Calculated properties

lead europium thorium chloride Pb7EuTh8Cl48 (No. 147) by r2SCAN+rVV10 => density 4.31 g/cm³, energy above competing phases 76 meV/atom, cohesive energy 4.31 eV/atom
D0a TiCu3 by DFT-r2SCAN => bulk modulus 159 GPa
wolframite-type ScTaO4 (P2/c), Cl on O's site, site 4g at 0.24 0.12 0.59, in the growth that favours it most by r2SCAN with HSE06 band edges (remark: further charges may be stable) => formation energy with Fermi level at valence band top (charge +1) -2.04 eV, formation energy with Fermi level at valence band top (charge 0) 2.58 eV, formation energy with Fermi level at valence band top (charge -1) 7.52 eV
Pt-Au compound PtAu (No. 194), neutral Pt vacancy defect (v_Pt), 48-atom simulation cell, Pt-rich chemical potentials by DFT-HSE06 (remark: doubtful: it includes the strain energy of another functional's geometry) => formation energy 1.38 eV
copper manganese bromide Cu5MnBr12 (No. 12) by r2SCAN+U+rVV10 => formation energy -0.55 eV/atom
ytterbium rhodium germanide YbRh2Ge2 (No. 139) by DFT-r2SCAN => mean Bader charge (Yb) 1.49 e, mean Bader charge (Rh) -0.65 e, mean Bader charge (Ge) -0.10 e
La2O2Te (lanthanum oxytelluride) (No. 139), N atom occupying a Te lattice site (N_Te), at the defect's most favorable μ limit by r2SCAN with HSE06 band edges => formation energy with Fermi level at valence band top (charge 0) 2.61 eV, formation energy with Fermi level at valence band top (charge -1) 4.18 eV
Hg3USe2Cl6 (No. 12) by r2SCAN+rVV10 => mean Bader charge (Hg) 0.58 e, mean Bader charge (U) 2.39 e, mean Bader charge (Se) -0.15 e, mean Bader charge (Cl) -0.64 e
cesium lithium plutonium chloride Cs3Li2PuCl9 (No. 164) by r2SCAN+rVV10 => nearest neighbours (Li–Cl) 2.32 Å, nearest neighbours (Pu–Cl) 2.59 Å, nearest neighbours (Cs–Cl) 3.52 Å
Ba2Mg2P3 (C2/m) by HSE06 with spin–orbit coupling => undoped Seebeck coefficient (best conducting, 600 K) -218 μV/K, undoped Seebeck coefficient (best conducting, 900 K) -180 μV/K, undoped Seebeck coefficient (second, 600 K) 115 μV/K, undoped Seebeck coefficient (third, 600 K) -628 μV/K, undoped Seebeck coefficient (third, 900 K) -460 μV/K
iron zirconium oxide Fe2ZrO5 (No. 63), 300 K by r2SCAN+U => lattice thermal conductivity within one 100 nm grain (a) 4.2 W/(m K), lattice thermal conductivity within one 100 nm grain (b) 3.4 W/(m K), lattice thermal conductivity within one 100 nm grain (c) 4.4 W/(m K)
Nb-Ni-Pd compound NbNi2Pd3 (No. 65) by DFT-r2SCAN => formation energy -0.20 eV/atom
rubidium cerium hafnium selenide Rb3Ce2HfSe6 (No. 12) by r2SCAN+rVV10 => largest spin moment within a sphere 1.10 μB
lanthanum rhodium iridium arsenide LaRhIrAs2 (No. 129) by DFT-r2SCAN => states at the Fermi level per eV per atom of its element (La 5d) 0.59, states at the Fermi level per eV per atom of its element (La 4f) 0.11, states at the Fermi level per eV per atom of its element (Rh 4d) 0.76, states at the Fermi level per eV per atom of its element (Ir 5d) 0.38, states at the Fermi level per eV per atom of its element (As 4s) 0.045, states at the Fermi level per eV per atom of its element (As 4p) 0.31
rubidium barium zinc fluoride RbBaZnF6 (No. 74) by DFT-r2SCAN => electrons per atom (filled shells, F 2p) 5.7, band centre from the valence band top (filled shells, F 2p) -1.65 eV
glassy Al0.41B0.32Si0.2Zn0.07O1.56 by r2SCAN+rVV10 (remark: a learned potential made the glass) => mean Born charge (Al) 2.72 e, mean Born charge (B) 2.14 e, mean Born charge (O) -1.66 e, mean Born charge (Si) 3.18 e, mean Born charge (Zn) 2.07 e
AgGe2BO6 (C2/c) by DFT-r2SCAN => field gradient Vzz (Ag) -12.6 ×10²¹ V/m², field gradient's asymmetry (Ag) 0.83, field gradient Vzz (Ge) -3.36 ×10²¹ V/m², field gradient's asymmetry (Ge) 0.23, quadrupole coupling size (Ge) 15.9 MHz, highest NQR line (Ge) 2.64 MHz
Ba2BiFeO6 (Fm-3m) by r2SCAN+U => elastic constant (C11) 237 GPa, elastic constant (C12) 93.0 GPa, elastic constant (C44) 92.6 GPa
CaCu5-type YCo5 by DFT-r2SCAN => density 7.71 g/cm³, energy above competing phases 24 meV/atom, cohesive energy 4.70 eV/atom [experiment: density = 7.6 g/cm³ (X-ray density)]
Ga2SiTe (No. 122) by r2SCAN-L => formation energy -0.19 eV/atom
In-Ga-Sn compound In3Ga2Sn2 (No. 12) by DFT-r2SCAN => unscreened plasma energy of free electrons 7.25 eV, least unscreened plasma energy over polarisations 6.57 eV, lowest plasmon 12.25 eV, plasmonic quality −ε1/ε2 at 633 nm 1.3, sunlight absorbed by an opaque piece 17 %, daylight through a 10 nm film 11 %
C13H13BrO4S (No. 2) by r2SCAN+rVV10 => formation energy -0.24 eV/atom
Sc-Pd-Zn compound Sc3Pd2Zn9 (No. 71) by DFT-r2SCAN => mean Bader basin volume (Sc) 12.1 Å³, mean Bader basin volume (Pd) 20.2 Å³, mean Bader basin volume (Zn) 16.5 Å³
MgAg2Zn2Ga2 (C2/m) by DFT-r2SCAN => interband ε2 (0.5 eV) 99, interband ε2 (0.75 eV) 81, interband ε2 (1 eV) 58, interband ε2 (1.25 eV) 34, interband ε2 (1.5 eV) 29, interband ε2 (2 eV) 17